DFT results

Calculations on cubic AuMgCuZn (No. 216) with PBEsol yield a minimum optical phonon frequency ω_min at the Γ point (imaginary modes negative) of 132.5 cm^-1.